According to MS0, Pt2CoNi2Al3 (space group R3m, no. 160) has a net moment of 0.19 μB/atom. At the r2SCAN+rVV10 level, GaCr3VTe8 (space group R3m, no. 160) shows a theoretical band gap of 0.00 eV.